First-principles data

We ran r2SCAN on MgHfN2 [Pnma] and found that its K0 is 166 GPa.
We ran r2SCAN shifted to the HSE06 gap on Sr2EuTaO6 [R-3] and found that its refractive index at 589 nm (E ⊥ c) is 1.94 and its refractive index at 589 nm for light polarized along c is 1.92.
When Sn3IrS8 [C2/m] is calculated with r2SCAN+rVV10, the average partial charge on tin by Bader partitioning is 1.61 e, the average partial charge on iridium by Bader partitioning is 0.68 e and the average partial charge on sulfur by Bader partitioning is -0.69 e.
We ran r2SCAN on MgTaN2 [P63/mmc] and found that its crystal density is 9.37 g/cm³, its signed distance to the hull of all other phases (positive above) is 68 meV/atom, its cohesive energy of the solid is 6.11 eV per atom and its total DOS at the Fermi energy is 0.22 per eV per atom.
We ran r2SCAN + SOC on Zn2MnTa2O8 [C2/c] and found that its magnetocrystalline anisotropy energy per unit volume is 0.020 MJ/m³ and its magnetic anisotropy ΔE is 0.018 meV per magnetic atom.
We ran HSE06 on a random solid solution of Ba3Nb0.5As1.5O8 [R-3m] and found that its calculated band gap with SOC is 6.30 eV, its calculated minimum direct band gap is 6.51 eV and its calculated bandgap bowing coefficient b is -0.27 eV.
When V2OCl4 [P21/m] is calculated with r2SCAN+U+rVV10, the calculated minimum direct band gap is 0.93 eV.
We ran GFN1-xTB (tight binding) on Ga2PAs [Cm] (+2% biaxial strain in the (010) plane) and found that its cell volume per atom is 23.8 Å³/atom.
When CSi3 [R-3m] is calculated with r2SCAN, the min. optical phonon freq. at Γ (imag. as negative) is 108.5 1/cm.
When TaNbSn4 [I4/mcm] is calculated with r2SCAN, the cell volume per atom is 22.7 Å³/atom.
We ran Meep, on r2SCAN on Fe6CoSi [P4/mmm] and found that its extinction ratio of the wire-grid polariser at a wavelength of 193 nm is 18.7 dB and its optical transmission through the wire-grid polarizer (WGP) at 193 nm is 27 %.
When Ca2Ag2F7 [C2/m] is calculated with r2SCAN shifted to the HSE06 gap, the direct absorption onset at α = 10 μm⁻¹ is 1.46 eV.
When CaPbMgCl6 [P-31c] is calculated with r2SCAN+rVV10, the NN Mg–Cl separation is 2.51 Å, the NN Ca–Cl separation is 2.71 Å and the NN Pb–Cl separation is 2.90 Å.
We ran r2SCAN on BaBeH4 [P42/nmc] and found that its cell volume per atom is 12.8 Å³/atom.
We ran DD-r2SCANH on SrH2GeO2BrCl [Cm] and found that its calculated energy band gap is 4.95 eV.
When a fluorine-for-oxygen substitution in spinel magnesium orthogermanate is calculated with r2SCAN with HSE06 band edges, the photoluminescence linewidth at room temperature for recombination of a valence-band hole with the defect in charge state 0 is 0.85 eV.
When BiScO3 (bismuth scandate) [R-3] is calculated with r2SCAN, the formation energy relative to the convex hull is 93 meV/atom, the cohesive energy of the solid is 5.44 eV per atom, the crystal density is 7.28 g/cm³ and the SOC-corrected formation energy is -2.381 eV per atom.
We ran r2SCAN on Ti2NbCu6 [P6/mmm] (at 4.5 GPa) and found that its lattice parameter a is 7.278 Å, its lattice parameter c is 2.520 Å, its crystal density is 8.186 g/cm³, its average nearest-neighbor distance is 2.438 Å and its average nearest-neighbor distance at the 14-coordinate Nb site is 2.714 Å.
When Li4ReWS6 [R-3] (1 + 1 superlattice) is calculated with LDA, the DOS near EF (about ±0.4 eV) is 0.499 states/eV per atom.
We ran r2SCAN with HSE06 band edges on Al on Si's site in CaSi(BO3)2 [R-3] (in the growth that favours it most) and found that its defect formation energy with EF halfway between the VBM and CBM is -1.17 eV.
When Zr2MoRh [Fm-3m] is calculated with HSE06 (remark: without LO-TO splitting), the top zone-centre optical mode is 212 1/cm.
We ran r2SCAN on MgZn7 [Fm-3m] and found that its imaginary part of the dielectric constant due to interband transitions at 3 eV is 6.8 and its imaginary part of the dielectric constant due to interband transitions at 5 eV is 1.6.
When Ba2SiAs2 [P21/c] is calculated with r2SCAN+rVV10, the K0 is 40 GPa.
When Li2Au2GaGe [P-6m2] is calculated with r2SCAN, the Ge quadrupolar asymmetry parameter ηQ is 0.00, the Ge NQCC (absolute value) is 55.1 MHz and the maximum germanium nuclear quadrupole resonance (NQR) frequency is 9.18 MHz.
When Co3Te8 [R-3] is calculated with r2SCAN, the cobalt 3d occupation number per atom is 7.9, the occupied Co 3d band center relative to the Fermi level is -1.86 eV, the tellurium 5s occupation number per atom is 1.9, the occupied Te 5s band center relative to the Fermi level is -11.70 eV, the tellurium 5p occupation number per atom is 4.1 and the occupied Te 5p band center relative to the Fermi level is -3.52 eV.
When SmRu2 [P63/mmc] is calculated with r2SCAN, the DOS at the Fermi level is 0.97 per eV per atom.
When chalcopyrite ZnGeSb2 [I-42d] is calculated with r2SCAN + SOC (remark: The undoped crystal's own electrons and holes change the coefficient by 10 μV/K or more up to 10¹⁸ per cm³ at 300 K, up to 10¹⁹ at 600 K and up to 10²⁰ at 900 K, and the second set's often at heavier doping and lower temperature too. Those values, of which some even have their sign reversed, hang on the gap, and on giving electrons and holes the same relaxation time. r2SCAN usually makes a gap too narrow. HSE06 gives these bands a gap of 0.47 eV), the ratio of electrical conductivity to relaxation time at room temperature without doping is 0.14 ×10¹⁸ per Ω m s, the ratio of electrical conductivity to relaxation time at 600 K without doping is 1.2 ×10¹⁸ per Ω m s and the ratio of electrical conductivity to relaxation time at 900 K without doping is 3.6 ×10¹⁸ per Ω m s.
We ran HSE06 on HgC10N2H8Br2 [Cmmm] and found that its high-frequency dielectric constant ε∞ is 3.40, its RI is 1.84, its birefringence magnitude is 0.329, its optical reflectivity at photon energies below Eg is 0.088 and its electronic polarisability is 30.1 Å³ per formula unit.
When Mg2MnGa2V3O2(PO4)4(OH)F [Pm] is calculated with r2SCAN+U, the net magnetic moment μ is 0.00 μB/atom.
When MgFeP [P4/nmm] is calculated with r2SCAN, the stiffness coefficient c11 is 179 GPa, the stiffness coefficient c12 is 68.2 GPa, the stiffness coefficient c13 is 61.6 GPa, the stiffness coefficient c33 is 208 GPa, the stiffness coefficient c44 is 70.1 GPa and the stiffness coefficient c66 is 74.2 GPa.
We ran r2SCAN on a random alloy of V0.75Nb0.25B2 [P6/mmm] and found that its cell volume per atom is 8.2 Å³/atom.
We ran r2SCAN on Sc2Ni3Cu [P63/mmc] and found that its K0 is 145 GPa.